DFT results

formula	space group	functional	net spin moment [μB/atom]
IrCo7	Fm-3m	r2SCAN+rVV10	1.77
ZrMo6O20	C2, #5	rev-vdW-DF2	0.00
Cs4Pu3O10	Amm2, #38	r2SCAN	0.47
MnRhPt6	I4/mmm	v2-sregTM	0.00